{"compound": "intermetallic Mg8PtIn5", "space_group": "I-4m2", "method": "DFT-r2SCAN", "shortest Mg–Pt bond length [angstrom]": 2.69, "shortest Mg–In bond length [angstrom]": 2.94}